{"formula": "PdZnInGa", "sg": "Cm", "xc": "r2SCAN", "indium 5p occupation number per atom": 2.2, "DOS-weighted average of E − EF over occupied In 5p states [eV]": -3.87, "gallium 4s occupation number per atom": 1.3, "DOS-weighted average of E − EF over occupied Ga 4s states [eV]": -6.35, "gallium 4p occupation number per atom": 2.3, "DOS-weighted average of E − EF over occupied Ga 4p states [eV]": -3.58}
{"formula": "Hf5NiSb3", "sg": "P63/mcm", "xc": "r2SCAN", "antimony 5p occupation number per atom": 3.5, "DOS-weighted average of E − EF over occupied Sb 5p states [eV]": -4.07}